Calculated properties

With r2SCAN-L, we obtain for FeS (iron(II) sulfide) (No. 129) (+2% uniaxial strain along [100]) a density of states within about 0.2 eV of the Fermi level of 0.483 states/eV per atom and a mean Fermi velocity of 3.275 10⁵ m/s. With r2SCAN with HSE06 band edges, we obtain for antisite Se on the Ge sublattice in Cu2GeSe3 (copper germanium selenide) (No. 9) (remark: further charges may be stable) a transition level above valence band (0/-1) of 0.14 eV, a transition level below conduction band (0/-1) of 0.32 eV, a transition level above valence band (-1/-2) of 0.41 eV and a transition level below conduction band (-1/-2) of 0.04 eV. Calculations on V3Mn2ReCo3Pt3 (P-1) with GGA-PBEsol (remark: doubtful) yield a volume of 12.5 Å³/atom. Calculations on RbCuBr3 (No. 139) with r2SCAN+U+rVV10 yield a plasma frequency of 0.56 eV, a rms Fermi velocity of 2.29 ×10⁵ m/s, a resistivity times mean free path of 405 ×10⁻¹⁶ Ω m², a lowest plasma frequency of 0.25 eV, a highest plasma frequency of 0.66 eV and a resistivity times mean free path along best axis of 302 ×10⁻¹⁶ Ω m². With r2SCAN+rVV10, we obtain for ReOBr4 (I4/m) an absorption of a small sphere in water (400 to 700 nm) of 26 μm²/μm³ and an absorption of a small sphere in water (700 to 1350 nm) of 5.9 μm²/μm³. Calculations on Sr2PaS4 (No. 55) with r2SCAN+rVV10 yield an energy above hull of 19 meV/atom, a cohesive energy of 5.54 eV/atom, a density of 4.71 g/cm³ and a formation energy with spin-orbit coupling of -2.245 eV/atom. With r2SCAN with HSE06 band edges, we obtain for antisite Be on the Zn sublattice in ZnBe2Se3 (No. 9) (in the growth that favours it most) a formation energy with Fermi level at valence band top (charge 0) of 0.04 eV and a formation energy with Fermi level at valence band top (charge -2) of 7.45 eV. Calculations on Ru at an interstitial site in zinc-blende gallium antimonide (in the growth that favours it most) with r2SCAN+rVV10 with HSE06 band edges yield a formation energy with Fermi level at valence band top (charge +2) of 3.40 eV, a formation energy with Fermi level at valence band top (charge +1) of 3.08 eV, a formation energy with Fermi level at valence band top (charge -1) of 4.29 eV and a formation energy with Fermi level at valence band top (charge -2) of 5.08 eV. With r2SCAN+rVV10 shifted to the HSE06 gap, we obtain for LiPbNpCl6 (No. 163) a refractive index at 589 nm (across c) of 1.88 and a refractive index at 589 nm (along c) of 1.85. Calculations on negative charge carriers (e⁻) in LiYbBi (No. 62) with r2SCAN + spin-orbit coupling (remark: The undoped crystal's own electrons and holes change the coefficient by 10 μV/K or more up to 10²⁰ per cm³ at 300 K, up to 10²¹ at 600 K and up to 10²¹ at 900 K, and the second set's often at heavier doping and lower temperature too. Those values hang on the overlap, and on giving electrons and holes the same relaxation time. r2SCAN can close a real gap) yield a Seebeck coefficient at 900 K (doping 1e+18 per cm³) of -72 μV/K, a Seebeck coefficient at 900 K (doping 1e+19 per cm³) of -72 μV/K, a Seebeck coefficient at 900 K (doping 1e+20 per cm³) of -71 μV/K and a Seebeck coefficient at 900 K (doping 1e+21 per cm³) of -63 μV/K. With HSE, we obtain for a (001)-oriented surface of HgCd2 (No. 139) (17.3 Å film) (remark: doubtful) a density of states within about 0.2 eV of the Fermi level of 0.365 states/eV per atom. With GGA-PBEsol, we obtain for a (100)-oriented surface of V2MnPd8 (No. 12) (13.2 Å film) (remark: doubtful) a surface energy of 2.45 J/m2. With HSE, we obtain for Li4MoBr6F (No. 216) a calculated band gap of 3.19 eV. Calculations on substitutional F on the O site in In7GeIrO8 (No. 216) (site 16e at 0.6 0.6 0.6, in the growth that favours it most) with r2SCAN with HSE06 band edges yield a formation energy with Fermi level at valence band top (charge +1) of -0.97 eV, a formation energy with Fermi level at valence band top (charge 0) of 0.41 eV and a formation energy with Fermi level at valence band top (charge -1) of 2.31 eV. With r²SCAN, we obtain for Ca6HfS8 (Fm-3m) a volume of 24.0 Å³/atom. Calculations on TaVPt8 (No. 65) with HSE (remark: doubtful: the k-mesh, or the interpolation on it, may be too coarse) yield a density of states within about 0.2 eV of the Fermi level of 0.641 states/eV per atom.